[Ziman's formula (on r2SCAN's electron-phonon coupling, with PBEsol's spin-orbit correction)] InPt2Y2 (space group P4/mbm, tetragonal): temperature coefficient of the phonon-limited resistivity at 300 K (r2SCAN, with any spin-orbit correction) = 0.344 % per K
[Ziman's formula (on r2SCAN's electron-phonon coupling, with PBEsol's spin-orbit correction)] HfN2Y (space group R-3m, rhombohedral): temperature coefficient of the phonon-limited resistivity at 300 K (r2SCAN, with any spin-orbit correction) = 0.461 % per K